{"compound": "EuLiSF", "space_group": "#129", "method": "PBEsol", "second-order elastic constant C44 [GPa]": 43.01, "largest on-site spin moment [Bohr magnetons]": 6.740, "Poisson's ratio (Hill)": 0.232, "polycrystalline longitudinal sound velocity [km s⁻¹]": 4.465, "vt (polycrystal) [km s⁻¹]": 2.637, "Debye temperature ΘD from the average sound velocity [K]": 342.5}
{"compound": "Sr4CdS5", "space_group": "#139", "method": "PET-OMat-S (machine-learned potential)", "second-order elastic constant C44 [GPa]": 24.05, "Poisson's ratio (Hill)": 0.247, "polycrystalline longitudinal sound velocity [km s⁻¹]": 4.807, "vt (polycrystal) [km s⁻¹]": 2.787, "Debye temperature ΘD from the average sound velocity [K]": 308.4}